Calculated properties

Q: What does r²SCAN give for SnGe3S4 (C2/m)?
A: The unit-cell volume is 338.4 Å³ and the number of formula units Z is 2.

Q: What does r²SCAN give for Rb2NaLuF6 (rubidium sodium lutetium fluoride) (I4/m)?
A: The conventional cell volume is 335.8 Å³, the number of atoms in the cell is 20 and the volume per atom is 16.79 Å³.

Q: What does r2SCAN+U give for spinel ZnIn2O4 (Fd-3m)?
A: The conventional cell volume (56 atoms) is 711.2 Å³.

Task: estimate the GGA-PBEsol result for Sc2NiAl intermetallic (P4/mmm).
Answer: cell volume (4 atoms) 68.35 Å³